compound	symmetry	method	per-atom electron population of the occupied Cu(3d) states	occupied Cu 3d band center relative to the Fermi level [eV]	per-atom electron population of the occupied Zn(3d) states	occupied Zn 3d band center relative to the Fermi level [eV]
Cu₅Zn	C2/m	r2SCAN	9.8	-3.12	10	-7.82